PBEsol gives AuInCr₄Se₈ in F4̄3m (remark: another spin order may be lower) a magnetic moment of 11.93 μB/formula unit.

LDA predicts that Co₃SeSi₂S in R3m has a total magnetic moment per formula unit of 0.00 μB.

r2SCAN+rVV10 predicts that Tl₃PuSb₂Te₆ in C2/m has a magnetic moment of 0.00 μB per formula unit.

r2SCAN gives CrGa in R3̄m a total spin moment per formula unit of 0.1 μB.

HSE06 predicts that MgIn₂Se₄ in I4̄ has a total spin moment of 0.00 μB/formula unit.

r2SCAN predicts that ScZr₃O₃ in Pm3̄m has a total magnetic moment of 0.00 μB per formula unit.

r2SCAN predicts that Li₃PaO₄ in I4/mmm has a total magnetization of 0.00 μB per formula unit.

r2SCAN predicts that CaBe₂(BO₃)₂ in P1̄ has a net moment per formula unit of 0.00 μB.

r2SCAN+U predicts that Co₃Sc₂Si₃O₁₂ in Ia3̄d (remark: the magnetic order is undecided) has a total magnetic moment of 0.00 μB/formula unit.

r2SCAN predicts that Hf₂Ni₉Cu in P4/mmm has a total magnetic moment per formula unit of 1.84 μB.

PBE gives Ce2CoRh3 in R-3m a net moment per formula unit of 0.00 μB.

r2SCAN gives SrAgAs in P6₃/mmc a net moment per formula unit of 0.00 μB.

r2SCAN gives LaCrOSe₂ in Pnma (remark: the magnetic order is undecided) a magnetic moment per formula unit of 3.0 μB.

LDA predicts that U₂Pt₂In in P4₂/mnm (remark: another spin order may be lower) has a total spin moment per formula unit of 2.74 μB.

r2SCAN+rVV10 gives K₂CuFeI₆ in P2₁/c a magnetic moment of 0.00 μB per formula unit.

r2SCAN gives Ir₂Co₃PtAl₂ in Pmmm (remark: another spin order may be lower) a net moment of 6.56 μB/formula unit.

r2SCAN gives KCu2Cl4F in P21/m a total magnetic moment of 0.00 μB/formula unit.

r2SCAN gives Ru₃Co₃Ni in I4mm (remark: another spin order may be lower) a total magnetic moment of 8.55 μB/formula unit.

r2SCAN+U predicts that LaUCl6 in P-6 has a total spin moment per formula unit of 0.00 μB.

r2SCAN gives Ti₇Si₃ in Fmmm a total magnetization of 0.23 μB per formula unit.

rMS-RPBEl predicts that VCrFeSi in F4̄3m has a magnetic moment of 1.00 μB per formula unit.

r2SCAN+D4 gives TaON in R3̄m a net magnetic moment per f.u. of 0.00 μB.

PBEsol gives NiAgB₂F₈ in P3̄m1 (remark: another spin order may be lower) a net magnetic moment per f.u. of 1.14 μB.

PBEsol predicts that Fe₇Pt₂Pd₅ in P4/mmm (remark: another spin order may be lower) has a total magnetic moment of 22.83 μB/formula unit.

r2SCAN gives LiSr₃NbO₆ in R3̄c a total magnetic moment of 0.00 μB per formula unit.

r2SCAN gives CaMn₂GeN₄ in I4̄2m (remark: the magnetic order is undecided) a total magnetic moment of 0.00 μB/formula unit.

WC predicts that BaSrFe2C6 in Fm-3m (remark: another spin order may be lower) has a magnetic moment of 4.68 μB/formula unit.

r2SCAN predicts that La₃Si₃Sb in C2/m has a total magnetic moment of 0.00 μB/formula unit.

r2SCAN gives ScMo₂Fe₆Ga₄ in Immm a total magnetic moment of 0.00 μB per formula unit.

r2SCAN gives LaAlSi2 in P-3m1 a magnetic moment of 0.00 μB per formula unit.

r2SCAN predicts that MoReGe₃As in Cm has a net moment of 0.00 μB/formula unit.

r2SCAN+rVV10 predicts that Ru₂W₃CN₄ in P3m1 (remark: another spin order may be lower) has a total spin moment of 1.42 μB/formula unit.